{"formula": "Ti6ZnSn", "sg": "P4/mmm", "case": "+1.5% biaxial strain in the (001) plane", "xc": "PET-MAD-S 1.6 (machine-learned potential)", "energy relative to the unstrained structure [meV atom⁻¹]": 1.662, "direction-averaged in-plane stress σ_ip (positive for tension) [GPa]": 1.117}
{"formula": "Nb2Co2AlSb", "sg": "I-42d", "xc": "r²SCAN", "Pugh's ductility index (B/G)": 1.81, "longitudinal wave velocity [km/s]": 6.28, "shear wave velocity [km/s]": 3.54, "average acoustic velocity [km/s]": 3.94, "θ_D [K]": 461, "κ_L,min [W/mK]": 1.1}
{"formula": "cubic nickel oxide", "case": "neutral Ni-site vacancy, 32-atom supercell", "xc": "r²SCAN", "remark": "not the ground state", "average outward breathing displacement of the defect's nearest neighbours [angstrom]": 0.179, "maximum host-atom displacement Δr_max [angstrom]": 0.179}
{"formula": "SrHfBi2", "sg": "R-3m", "xc": "r²SCAN+rVV10", "shear modulus μ [GPa]": 31.2, "Young's modulus E [GPa]": 78.2, "ν": 0.25, "theoretical density [g/cm^3]": 9.04, "K [GPa]": 53.1, "A_U": 1.7}
{"formula": "MgPtCuAl", "sg": "F-43m", "xc": "r²SCAN", "avg. Bader vol. (Mg) [Å3]": 5.0, "avg. Bader vol. (Pt) [Å3]": 29.1, "avg. Bader vol. (Cu) [Å3]": 16.0, "avg. Bader vol. (Al) [Å3]": 7.3}
{"formula": "La4FeSb2S10", "sg": "Pbcm", "xc": "PBE0", "μ_spin(Fe) [μB]": 3.36}
{"formula": "Na2BrI", "sg": "R-3m", "xc": "PBEsol", "lowest zone-center optical phonon frequency (negative if imaginary) [cm^-1]": 59.75}
{"formula": "KCrTeO6", "sg": "P312", "xc": "r²SCAN", "main component V_zz of the EFG tensor at K [×10²¹ V/m²]": -1.21, "potassium electric field gradient (EFG) asymmetry parameter": 0.01, "magnitude of the K quadrupole coupling constant [MHz]": 1.77, "max. NQR freq. (K) [MHz]": 0.885, "main component V_zz of the EFG tensor at Cr [×10²¹ V/m²]": -11.6, "chromium electric field gradient (EFG) asymmetry parameter": 0.03}